Calculated properties

When BaWO₄(001) on ZnSb(100) is calculated with r²SCAN+rVV10, the work of separation is 0.25 J/m², the shortest distance across is 2.12 Å and the interface dipole is -0.86 eV. We ran r²SCAN+rVV10 on 2L-ZrSe₃ (remark: this method failed a lab check: work of separation) and found that its work of separation is 0.325 J/m². When Au(100) on NdOBr(001) is calculated with r²SCAN+rVV10 (remark: this method failed a lab check: work of separation), the work of separation is 0.410 J/m². We ran r²SCAN+rVV10 on WSi₂(110) on rhombohedral BaTiO₃(112̄0) (remark: this method failed a lab check: work of separation) and found that its work of separation is 1.53 J/m². We ran r²SCAN+rVV10 on Bi₂SiO₅(100) on AlGaAs₂(112) [zincblende (110)] and found that its work of separation is 1.76 J/m² and its shortest distance across is 1.82 Å. When Ti₂GaC(0001) on Ba₃P₄(010) is calculated with r²SCAN+rVV10 (remark: this method failed a lab check: work of separation), the work of separation is 2.73 J/m². We ran r²SCAN+rVV10 on Ti₃B₄(001) on cubic CdSe(110), coincidence cell 2 (remark: this method failed a lab check: work of separation) and found that its work of separation is 1.70 J/m². When Fddd RuAl2(001) on P63/mmc InSe(0001) is calculated with r²SCAN+rVV10, the work of separation is 0.663 J/m², the shortest distance across is 2.56 Å and the interface dipole is -0.0731 eV. We ran r²SCAN+rVV10 on Fd-3m PrMg2(100) on I-42m Cu2ZnSiTe4(001) (remark: this method failed a lab check: work of separation) and found that its work of separation is 2.13 J/m². We ran r²SCAN+rVV10 on P4/nmm BaZrN2(001) on Im-3 IrP3(100) and found that its work of separation is 1.00 J/m², its shortest distance across is 3.26 Å and its interface dipole is -3.58 eV. We ran r²SCAN+rVV10 on CdSiAs₂(101) on TiO₂(110) (P4₂/mnm) and found that its work of separation is 0.45 J/m², its shortest distance across is 2.34 Å and its interface dipole is -0.26 eV. When In₂O₃(110) on Lu₂O₃(110) is calculated with r²SCAN+rVV10, the work of separation is 3.21 J/m², the shortest distance across is 2.14 Å and the interface dipole is 1.12 eV. When ThO₂(111) on BaSe(100) is calculated with r²SCAN+rVV10, the work of separation is 0.482 J/m², the shortest distance across is 2.73 Å and the interface dipole is 0.160 eV. We ran r²SCAN+rVV10 on BeO(101̄0) on GaF₃(112̄0) and found that its work of separation is 1.32 J/m², its shortest distance across is 1.55 Å and its interface dipole is -2.84 eV. We ran r²SCAN+rVV10 on AgCl(110) on ilmenite-type CaSnO₃(101̄4), coincidence cell 3 and found that its work of separation is 1.06 J/m², its shortest distance across is 2.20 Å and its interface dipole is -0.0970 eV. We ran r²SCAN+rVV10 on InN(112̄0) on tetragonal GeO₂(110) and found that its work of separation is 1.29 J/m², its shortest distance across is 2.09 Å and its interface dipole is -2.02 eV. When CdSnAs₂(101) on CaSO₄(100) is calculated with r²SCAN+rVV10, the work of separation is 0.289 J/m², the shortest distance across is 2.42 Å and the interface dipole is 0.0435 eV. We ran r²SCAN+rVV10 on Ag(110) on OsAl₂(110), coincidence cell 3 (remark: this method failed a lab check: work of separation) and found that its work of separation is 2.33 J/m². We ran r²SCAN+rVV10 on P-3m1 Ho2O2Se(01-11) on F-43m BN(110) and found that its work of separation is 0.94 J/m², its shortest distance across is 1.48 Å and its interface dipole is -1.04 eV. When LaPd₃(110) on TmAu(110) is calculated with r²SCAN+rVV10, the work of separation is 3.25 J/m², the shortest distance across is 2.60 Å and the contact potential is 0.561 eV. We ran r²SCAN+rVV10 on Pnma SrRuO3(100) on F-43m GaN(110) (remark: this method failed a lab check: work of separation) and found that its work of separation is 2.42 J/m². When ZnGeAs₂(100) on BaSnO₃(100), coincidence cell 2 is calculated with r²SCAN+rVV10, the work of separation is 1.43 J/m², the shortest distance across is 1.77 Å and the interface dipole is -0.249 eV. We ran r²SCAN+rVV10 on Pm-3n V3Sn(100) on P4/nmm ZrS(001) and found that its work of separation is 1.96 J/m², its shortest distance across is 2.18 Å and its contact potential is 0.48 eV. When Au(100) on BiOCl(001) is calculated with r²SCAN+rVV10 (remark: this method failed a lab check: work of separation), the work of separation is 0.410 J/m². When I41/amd YSi2(001) on P4/mmm FeNi(001) is calculated with r²SCAN+rVV10, the work of separation is 3.97 J/m², the shortest distance across is 2.15 Å and the contact potential is 0.00 eV. We ran r²SCAN+rVV10 on P63/mmc Mg(10-10) on C2/m CuAl(10-1) and found that its work of separation is 1.79 J/m², its shortest distance across is 2.53 Å and its contact potential is -0.835 eV. We ran r²SCAN+rVV10 on Pnma Bi2S3(100) on I-42d CuInS2(110) and found that its work of separation is 0.418 J/m², its shortest distance across is 2.32 Å and its interface dipole is -0.689 eV. We ran r²SCAN+rVV10 on Pm-3m BaMoO3(100) on P63/mmc AuSn(10-10) and found that its work of separation is 1.08 J/m², its shortest distance across is 2.17 Å and its contact potential is -1.15 eV. We ran r²SCAN+rVV10 on Fm-3m Al(100) on Fm-3m RbF(100) (remark: this method failed a lab check: work of separation) and found that its work of separation is 0.210 J/m². We ran r²SCAN+rVV10 on SrZn₂As₂(0001) on Ge(111) and found that its work of separation is 1.49 J/m² and its shortest distance across is 2.46 Å. When ZnSe(110) on MoO₃(100) is calculated with r²SCAN+rVV10, the work of separation is 0.299 J/m², the shortest distance across is 2.14 Å and the interface dipole is -0.791 eV. When NdTe(100) on InGaSb₂(001) [zincblende (100)] is calculated with r²SCAN+rVV10 (remark: this method failed a lab check: work of separation), the work of separation is 1.20 J/m².